Computed values

crystal, space group, method, result
ZnRh₂Y₂, Immm, r2SCAN, net magnetic moment 0.00 μB/formula unit
TaLaN₂S, P3m1, r²SCAN+rVV10, net magnetisation per formula unit 0.00 μB